{"compound": "GaAl4P4As", "space_group": "R3m", "method": "PET-OMAD-S (machine-learned potential)", "unit cell volume (hexagonal axes, 30 atoms) [Å³]": 625.9, "volume per atom [Å³]": 20.86}
{"compound": "K2MgTe2", "space_group": "Ibam", "method": "r²SCAN+rVV10", "unit cell volume (20 atoms) [Å³]": 738.6, "volume per atom [Å³]": 36.93}
{"compound": "LuSi", "space_group": "Cmcm", "method": "PBE+D3", "unit cell volume (8 atoms) [Å³]": 154.7}
{"compound": "GaIn3N4", "space_group": "P3m1", "method": "DFT (LDA)", "unit cell volume [Å³]": 112.4, "number of atoms in the cell": 8, "volume per atom [Å³]": 14.05}